First-principles data

| formula | space group | system | functional | result |
|---|---|---|---|---|
| C₄H₈Cl₂NpO₃(111̄) surface | C2/c, monoclinic | top layer Cl (out of HCl), then H, H (out of HCl) and H | r²SCAN+rVV10 | energy of occupied surface states above the valence band maximum 0.36 eV; mean tensile surface stress (τ_11 + τ_22)/2 -0.1 N/m |
| Ti₃Sn₇O₂₀(010) surface | Cmmm, orthorhombic | top layer 5 O, then Ti₃Sn₇O₁₀ | DFT-r2SCAN | energy of occupied surface states above the valence band maximum 0.42 eV; surface LUMO depth below the bulk conduction band minimum 0.27 eV; mean tensile surface stress (τ_11 + τ_22)/2 0.8 N/m |
| BaSb₂B₄O₁₂(001) surface | C2/c, monoclinic | top layer a half-occupied layer of Sb, then O | DFT-r2SCAN | energy of occupied surface states above the valence band maximum 1.58 eV; surface LUMO depth below the bulk conduction band minimum 0.49 eV; mean tensile surface stress (τ_11 + τ_22)/2 -0.3 N/m |
| Cs2LiLuCl6 | Fm-3m | (100) surface, ending in half a plane of Cs2Cl2 over LiLuCl4 | r²SCAN+rVV10 | energy of occupied surface states above the valence band maximum 0.17 eV; mean tensile surface stress (τ_11 + τ_22)/2 0.5 N/m |
| C10H8Cl2N2OPb | C2 | (101) surface, ending in H over H and HCl | r²SCAN+rVV10 | energy of occupied surface states above the valence band maximum 0.12 eV; surface LUMO depth below the bulk conduction band minimum 0.13 eV; mean tensile surface stress (τ_11 + τ_22)/2 0.0 N/m |
| Ga₂Si₂O₇(010) surface | P2₁/c, monoclinic | top layer 2 O, then Ga | DFT-r2SCAN | energy of occupied surface states above the valence band maximum 0.25 eV; surface LUMO depth below the bulk conduction band minimum 0.77 eV; mean tensile surface stress (τ_11 + τ_22)/2 6.6 N/m |
| X1-lanthanum monosilicate(101̄) surface | - | top layer O, then O and La | DFT-r2SCAN | energy of occupied surface states above the valence band maximum 0.61 eV; mean tensile surface stress (τ_11 + τ_22)/2 0.4 N/m |
| orthorhombic perovskite barium hafnium sulfide(100) surface | - | top layer 2 S, then Ba | DFT-r2SCAN | energy of occupied surface states above the valence band maximum 0.31 eV; mean tensile surface stress (τ_11 + τ_22)/2 0.5 N/m |
| SrGa₂O₄ (strontium gallate) | P2₁/c, monoclinic | (100) slab, top layer O, then O and Ga | DFT-r2SCAN | energy of occupied surface states above the valence band maximum 1.19 eV; mean tensile surface stress (τ_11 + τ_22)/2 0.8 N/m |
| SrV(AsO4)2 | C2/m | (101) surface, ending in O over O and 2 O | r²SCAN+U | energy of occupied surface states above the valence band maximum 0.11 eV; mean tensile surface stress (τ_11 + τ_22)/2 2.0 N/m |
| CuSeO₄·5H₂O(001) surface | P1̄, triclinic | top layer a half-occupied layer of Cu, then O | r²SCAN+rVV10 | energy of occupied surface states above the valence band maximum 0.21 eV; surface LUMO depth below the bulk conduction band minimum 0.79 eV; mean tensile surface stress (τ_11 + τ_22)/2 0.1 N/m |
| TiSn9O20 | C2/m | (010) surface, ending in 5 O over TiSn9O10 | DFT-r2SCAN | energy of occupied surface states above the valence band maximum 0.45 eV; surface LUMO depth below the bulk conduction band minimum 0.23 eV; mean tensile surface stress (τ_11 + τ_22)/2 0.7 N/m |
| Fe(BF4)F | C2/c | (110) surface, ending in F over BF | r²SCAN+U | energy of occupied surface states above the valence band maximum 0.27 eV; mean tensile surface stress (τ_11 + τ_22)/2 0.1 N/m |
| BaSi₂O₂N₂(100) surface | Pbcn, orthorhombic | top layer a half-occupied layer of Ba, then O | DFT-r2SCAN | energy of occupied surface states above the valence band maximum 0.15 eV; mean tensile surface stress (τ_11 + τ_22)/2 -0.5 N/m |
| BaYAgSe3 | Cmcm | (001) surface, ending in half a plane of BaAgSe over Se | r²SCAN+rVV10 | energy of occupied surface states above the valence band maximum 0.19 eV; mean tensile surface stress (τ_11 + τ_22)/2 0.0 N/m |
| Cs₃Yb(SO₄)₃(010) surface | Cc, monoclinic | top layer Cs (out of CsO), then O (out of CsO) and Cs | DFT-r2SCAN | energy of occupied surface states above the valence band maximum 0.16 eV; mean tensile surface stress (τ_11 + τ_22)/2 0.0 N/m |
| MgAu₂F₈(001) surface | P2₁/c, monoclinic | top layer F, then F and Au | DFT-r2SCAN | energy of occupied surface states above the valence band maximum 0.44 eV; mean tensile surface stress (τ_11 + τ_22)/2 -0.4 N/m |
| LaCO | C2/m | (11-1) surface, ending in O over C | DFT-r2SCAN | energy of occupied surface states above the valence band maximum 0.17 eV; mean tensile surface stress (τ_11 + τ_22)/2 0.8 N/m |
| LaSiO3F | P-62c | (10-12) surface, ending in F over SiO2 | DFT-r2SCAN | energy of occupied surface states above the valence band maximum 1.29 eV; surface LUMO depth below the bulk conduction band minimum 0.35 eV; mean tensile surface stress (τ_11 + τ_22)/2 0.0 N/m |